Simulation summary

Crystal	Symmetry	Case	Functional	Maximum long-time d-shell magnetic moment in the paramagnetic phase [Bohr magnetons]	Maximum short-time (τ = 0) d-shell moment [Bohr magnetons]
Cu$_2$HgTiS$_4$	I$\bar{4}$2m	-	PBEsol+DMFT	0.046	1.483
MgSc$_2$Co	P4/mmm	hafnium dopant on a scandium site (Hf$_\text{Sc}$), 1 in 16	PBEsol+DMFT	0.470	1.478